Calculated properties

Compound & Symmetry & System & Method & Surface ionisation energy by HSE06 at the most stable face [eV] & Surface electron affinity by HSE06 [eV] \\
\hline
NaLiAc$_2$O$_2$Te$_2$ & P4/nmm & (001) facet & HSE06, as a correction to r²SCAN+rVV10 & 4.00 & 0.97 \\